Simulation summary

According to DFT (r2SCAN), Sc2Te3 (space group Fddd) has a unit-cell volume (Z = 16) of 2436 Å³.
At the DFT (r2SCAN) level, Cr1 Np1 S3 (space group Pnma, #62) shows a cell volume of 377.0 Å³, a number of formula units Z of 4 and a volume per atom of 18.85 Å³.
According to r²SCAN+rVV10, Zn(NO3)2 (space group R3) has a unit cell volume (hexagonal axes, 108 atoms) of 1192 Å³.
According to DFT (r2SCAN), Ag1 B1 Pd2 (space group R3m, #160) has a unit cell volume (hexagonal axes, 12 atoms) of 169.0 Å³.
According to GFN1-xTB (tight binding), zirconium triselenide (ZrSe3) (space group P2_1/m, #11) has a conventional cell volume of 175.8 Å³, a number of formula units Z of 2 and a volume per atom of 21.98 Å³.
According to DFT (r2SCAN), face-centered cubic gold has a unit cell volume of 70.29 Å³ and a number of atoms in the cell of 4.
At the hybrid DFT (HSE06) level, scheelite-type calcium molybdate shows a cell volume of 315.6 Å³ and a number of atoms in the cell of 24.
At the r²SCAN+D3 level, Au1 I1 Te1 (space group P2_1/c, #14) shows a cell volume (Z = 4) of 396.0 Å³.